A random alloy of LuV<sub>0.5</sub>Rh<sub>0.5</sub>O<sub>3</sub> (Pnma, no. 62) was studied in r²SCAN+U, where its mixing energy equals 0.4 meV/atom, its interaction parameter equals 0.009 eV per shared site, its net spin moment equals 0.20 μB/atom, its density equals 9.06 g/cm³ and its volume above Vegard's law equals -0.1 %.
Mg3Pt4Si2 (C2/m) was studied in DFT (r2SCAN), where its field gradient Vzz (Si) equals 3.23 ×10²¹ V/m² and its field gradient's asymmetry (Si) equals 0.82.